Computed values

InSn4As5 in R3m by r2SCAN+rVV10 => electron occupation of the 4s subshell per arsenic atom 1.6, mean energy of the filled arsenic 4s states measured from the valence band edge -10.84 eV, electron occupation of the 4p subshell per arsenic atom 3.6, mean energy of the filled arsenic 4p states measured from the valence band edge -2.92 eV
copper indium diselenide (110)/AlInAs2(112) [zincblende (110)] heterojunction, fit 2 by r2SCAN+rVV10 (remark: not checked against measurements) => VBO (CuInSe2 relative to AlInAs2) 0.28 eV, CBO (CuInSe2 relative to AlInAs2) -0.84 eV